Simulation summary

- C₁₉H₁₆AuClN₂ (space group Cc, no. 9): r2SCAN+rVV10 energy above hull 210 meV/atom, cohesive energy 5.10 eV/atom, density 2.10 g/cm³, formation energy with spin-orbit coupling -0.009 eV/atom
- Y₂GeCl₂ (space group R3̄m, no. 166): r2SCAN+rVV10 energy above hull 0.0 meV/atom, cohesive energy 5.03 eV/atom, density 4.06 g/cm³
- SrMg3SiN4 (space group I41/a): r2SCAN energy above hull 0.0 meV/atom, cohesive energy 4.60 eV/atom, density 3.62 g/cm³
- rock-salt NaCl (space group Fm-3m): r2SCAN energy above hull 0.0 meV/atom, cohesive energy 3.28 eV/atom, density 2.20 g/cm³; vs measured: cohesive energy = 153 kcal/mol (six-coordinate structure), density = 2.17 g/cm³ (halite, 298 K)
- Na4OI2 (space group I4/mmm): r2SCAN energy above hull 0.0 meV/atom, cohesive energy 2.84 eV/atom, density 3.50 g/cm³, formation energy with spin-orbit coupling -1.449 eV/atom
- Ca₆AsP₂Br₃ (space group C2/m, no. 12): r2SCAN+rVV10 energy above hull 4 meV/atom, cohesive energy 4.13 eV/atom, density 3.16 g/cm³
- Na₃UGe₂Te₆ (space group C2/m, no. 12): r2SCAN+rVV10 energy above hull 47 meV/atom, cohesive energy 3.41 eV/atom, density 5.64 g/cm³, formation energy with spin-orbit coupling -0.706 eV/atom
- Bi₂CdGeO₆ (space group P2₁/c, no. 14): r2SCAN energy above hull 0.0 meV/atom, cohesive energy 4.15 eV/atom, density 7.68 g/cm³, formation energy with spin-orbit coupling -1.404 eV/atom
- Na₃PO₃Se (space group R3c, no. 161): r2SCAN energy above hull 0.0 meV/atom, cohesive energy 4.24 eV/atom, density 3.02 g/cm³
- Tl3POS3 (space group P63): r2SCAN+rVV10 energy above hull 38 meV/atom, cohesive energy 3.61 eV/atom, density 5.95 g/cm³, formation energy with spin-orbit coupling -0.717 eV/atom
- cubic langbeinite Rb₂Cd₂(SO₄)₃: r2SCAN energy above hull 0.0 meV/atom, cohesive energy 4.19 eV/atom, density 4.04 g/cm³
- Rb(NH₃)₂F (space group C2/c, no. 15): r2SCAN energy above hull 18 meV/atom, cohesive energy 3.35 eV/atom, density 2.32 g/cm³
- Y₆AlS₃ (space group P2₁/m, no. 11): r2SCAN+rVV10 energy above hull 63 meV/atom, cohesive energy 5.35 eV/atom, density 4.39 g/cm³
- Na₃Sc₂RhO₆ (space group C2/m, no. 12): r2SCAN energy above hull 8 meV/atom, cohesive energy 5.33 eV/atom, density 4.40 g/cm³
- Rb₂U₃NbO₁₂ (space group C2/m, no. 12): r2SCAN+U energy above hull 44 meV/atom, density 5.85 g/cm³
- Li₃Ba₂USe₆ (space group C2/m, no. 12): r2SCAN+rVV10 energy above hull 57 meV/atom, cohesive energy 4.33 eV/atom, density 5.06 g/cm³, formation energy with spin-orbit coupling -1.715 eV/atom
- RbVOF₄ (space group P2₁/c, no. 14): r2SCAN energy above hull 0.0 meV/atom, cohesive energy 4.75 eV/atom, density 3.48 g/cm³
- Ho₂NBr₃ (space group C2/m, no. 12): r2SCAN+rVV10 (remark: 4f levels left out) energy above hull 6 meV/atom, density 6.48 g/cm³
- Tl2CeBr2Cl4 (space group C2/m): r2SCAN+rVV10 energy above hull 44 meV/atom, cohesive energy 3.62 eV/atom, density 5.06 g/cm³, formation energy with spin-orbit coupling -1.662 eV/atom
- Mn₁₁Fe(PO₄)₁₂ (space group Pm, no. 6): r2SCAN+U energy above hull 15 meV/atom, density 3.61 g/cm³
- K₄ReO₄ (space group C2/m, no. 12): r2SCAN energy above hull 32 meV/atom, cohesive energy 4.09 eV/atom, density 3.85 g/cm³, formation energy with spin-orbit coupling -1.604 eV/atom
- NaLi₂YCl₆ (space group R3, no. 146): r2SCAN energy above hull 5 meV/atom, cohesive energy 3.91 eV/atom, density 2.44 g/cm³
- titanium oxybromide (TiOBr) (space group Pmmn, no. 59): r2SCAN+U+rVV10 energy above hull 0.0 meV/atom, density 4.22 g/cm³; vs measured: density = 4.22 g/cm³ (293 K, pycnometry)
- GdTbAg2Te4 (space group Cmm2): r2SCAN+rVV10 (remark: 4f levels left out) energy above hull 0.0 meV/atom, density 7.32 g/cm³, net moment without the 4f moments of Tb 0.00 μB per formula unit